{"formula": "La4MgZn5", "sg": "P4/mmm", "xc": "r2SCAN", "log moment slope with log volume": 3.76, "hydrostatic bulk modulus [GPa]": 48.5}
{"formula": "Pd₁₅PtCu₄", "sg": "No. 123", "xc": "r2SCAN", "electrons per atom (filled shells, Pd 4d)": 9.3, "band centre from the Fermi level (filled shells, Pd 4d) [eV]": -2.66, "electrons per atom (filled shells, Pt 5d)": 9.0, "band centre from the Fermi level (filled shells, Pt 5d) [eV]": -2.95, "electrons per atom (filled shells, Cu 3d)": 9.8, "band centre from the Fermi level (filled shells, Cu 3d) [eV]": -2.02}
{"formula": "ZrS2", "sg": "P63mc", "case": "O on S's site, site 2a at 0 0 0.12, in the growth that favours it most", "xc": "r2SCAN+rVV10 with HSE06 band edges", "formation energy with Fermi level in mid gap [eV]": 0.70}
{"formula": "Zr₄CoP", "sg": "No. 124", "xc": "r2SCAN", "field gradient Vzz (Zr) [×10²¹ V/m²]": 4.84, "field gradient's asymmetry (Zr)": 0.53, "quadrupole coupling size (Zr) [MHz]": 20.6, "highest NQR line (Zr) [MHz]": 5.89, "field gradient Vzz (Co) [×10²¹ V/m²]": -0.87, "field gradient's asymmetry (Co)": 0.00}
{"formula": "CsNaSe", "sg": "P42/mmc", "xc": "r2SCAN", "lowest optical phonon at the zone centre (negative if imaginary) [cm⁻¹]": -68.09}
{"formula": "Cs₂RhBr₅", "sg": "No. 107", "xc": "r2SCAN+rVV10 shifted to the HSE06 gap", "refractive index at long wavelengths": 1.92, "electronic permittivity": 3.68, "refractive index at 589 nm": 2.11, "birefringence at long wavelengths": 0.145, "birefringence at 589 nm": 0.300, "onset of direct absorption at 1 per μm [eV]": 2.14}
{"formula": "TlCd₂O₂(BO₃)", "sg": "No. 12", "xc": "r2SCAN", "density [g/cm³]": 7.47, "energy above competing phases [meV/atom]": 16, "cohesive energy [eV/atom]": 4.25}
{"formula": "Ba₂GdNbO₆ double perovskite", "sg": "No. 87", "xc": "HSE06", "theoretical band gap [eV]": 4.5}